First-principles data

r²SCAN+rVV10 gives KIn$_3$Cl$_4$ [P2/c, No. 13] an E above hull of 57 meV per atom, a cohesive energy of 3.06 eV per atom and a density of 3.72 g cm⁻³.
r²SCAN gives Cr$_2$Rh$_2$C [R$\bar{3}$m, No. 166] a calculated E$_{gap}$ of 0.00 eV.
HSE06 gives NaFeCoAs$_2$ [I$\bar{4}$m2, No. 119] a calculated E$_{gap}$ of 0.00 eV.
r²SCAN gives LiNb$_2$O$_5$ [Cmcm, No. 63] a Li-projected mean phonon frequency of 307 cm-1, a Nb-projected mean phonon frequency of 246 cm-1 and an O-projected mean phonon frequency of 421 cm-1.
HSE06 predicts that FrUF$_6$ [R$\bar{3}$, No. 148] has a calculated E$_{gap}$ of 4.34 eV.
r²SCAN predicts that a neutral Al vacancy defect ($\mathrm{Vac_{Al}}$) in MgCuAl$_4$ [Cmcm, No. 63] (4c position, (x, y, z) = (0, 0.57, 0.25), aluminum-rich environment) has a defect formation energy without geometry optimisation of 0.86 eV and a change in net magnetisation of 0.0 μ_B.
r²SCAN gives pyrochlore Lu$_2$Sn$_2$O$_7$ a shear modulus of 105 GPa, a Young's modulus of elasticity of 267 GPa, a Poisson's ratio of 0.27, a density of 8.50 g cm⁻³, a bulk modulus −V(∂P/∂V) of 192 GPa and an A$_U$ of 0.07.
r²SCAN+rVV10 predicts that a-AlSiO$_x$N$_y$ (Al:Si = 63:37, O:N = 50:50) (remark: a learned potential made the glass) has an optical dielectric constant of 3.46 and a static dielectric constant ε$_0$ of 9.22.
r²SCAN+rVV10 predicts that Cs$_2$LiPuCl$_6$ [Fm$\bar{3}$m, No. 225] has an E above hull of 0.0 meV per atom, a cohesive energy of 3.89 eV per atom, a density of 4.17 g cm⁻³ and a formation enthalpy with spin-orbit coupling of -2.409 eV per atom.
r²SCAN gives MnNi$_5$Te [P4/mmm, No. 123] a magnetic moment of 0.87 μB per atom.
r²SCAN+rVV10 predicts that LiSiTe$_2$ [P$\bar{1}$, No. 2] has an average volume per atom of 27.5 Å³ per atom.
HSE06 gives Pb3Sn2S4Se [I4mm] a cell length a of 4.207 angstrom, a lattice constant c of 30.13 angstrom, a density of 6.640 g cm⁻³, an avg. NN distance r$_{NN}$ of 2.797 angstrom and a shortest interatomic distance d$_{min}$ of 2.667 angstrom.
r²SCAN+SOC predicts that holes in the valence band of BaZnCl$_4$ [Pbcn, No. 60] has a maximum PF/τ at 300 K of 5.2 ×10¹⁰ W/(m K² s), a maximum PF/τ at 600 K of 13 ×10¹⁰ W/(m K² s) and a maximum PF/τ at 900 K of 15 ×10¹⁰ W/(m K² s).
r²SCAN gives Ba$_3$Mo$_2$O$_9$ [R$\bar{3}$c, No. 167] a ⟨q$_{Bader}$⟩(Ba) of 1.65 e, a ⟨q$_{Bader}$⟩(Mo) of 2.77 e and a ⟨q$_{Bader}$⟩(O) of -1.17 e.
r²SCAN+SOC predicts that YCrB4 [Pbam] has an orbital contribution to the Cr magnetic moment with spins oriented along the a axis of -0.016 μ_B and a μ$_{orb}$ of Cr (spins ∥ b) of -0.015 μ_B.
r²SCAN gives La$_2$YHfN$_4$ [P2/m, No. 10] a σ$_{abs}$/V for a small spherical nanoparticle in water at λ = 400–700 nm of 9.5 μm²/μm³ and a σ$_{abs}$/V for a small spherical nanoparticle in water at λ = 700–1350 nm of 23 μm²/μm³.